Computed values

formula	system	theory	E_b^BSE (lowest singlet exciton) [eV]	energy of the first bright exciton relative to the lowest singlet exciton [meV]	energy difference ΔE between the first non-dark singlet state and the lowest singlet state [meV]	total oscillator strength density of the lowest-lying bright exciton [per nm³]	f_osc (first bright exciton, optimal polarization) [per nm³]	energy of the lowest singlet exciton relative to the lowest triplet [meV]
perovskite CaHfO₃	gap: HSE06	the Bethe-Salpeter equation (on r2SCAN's bands)	0.557	0.000	0.000	1.41	4.2	55.2